{"compound": "OSnZn", "space_group": "P3m1", "method": "r²SCAN+rVV10", "formation energy from the elements [eV atom⁻¹]": -1.0}
{"compound": "In18S36Sb5Tl", "space_group": "Pm", "method": "HSEsol", "formation energy from the elements [eV atom⁻¹]": -0.5}